Calculated properties

SrMnGa [P4/nmm]
functional: PBEsol+SOC
DOS within ~0.2 eV of E<sub>F</sub>: 0.778 states/eV per atom
largest local magnetic moment (spin contribution): 3.152 Bohr magnetons
magnitude of the largest atomic orbital magnetic moment: 0.019 Bohr magnetons

AgLa<sub>2</sub>O<sub>6</sub>Sb [P2<sub>1</sub>/c], (011) facet
functional: r²SCAN
remark: perhaps lowered by a distortion
surface energy: 0.9 J m⁻²